Simulation summary

antifluorite lithium selenide (space group Fm-3m, No. 225)
functional: PET-OMat-S (machine-learned potential)
cell volume (12 atoms): 215.9 Å³

Zn5SSe2Te2 (space group R3m)
functional: Stillinger-Weber (force field)
cell volume V (hexagonal axes): 737.4 Å³
number of formula units Z: 3